Simulation summary

[r2SCAN meta-GGA] Ba3Ga3TaSi2O14 (space group P321) (remark: without LO-TO splitting): highest phonon wavenumber at q = 0 (without LO–TO splitting) = 998 cm^-1
[HSE06 hybrid DFT] Mg2ZnTe3 (space group Cc): electronic contribution to the dielectric constant = 5.67, n = 2.38, birefringence Δn = 0.008, normal-incidence reflectivity from ε∞ = 0.167, electronic contribution to the polarizability = 27.5 Å³ per formula unit